First-principles data

Zr₈C₅N₃ [R3̄m] / DFT-r2SCAN / a-axis resistivity at 300 K 14 μΩ-cm / resistivity ρ_c at T = 300 K 14 μΩ-cm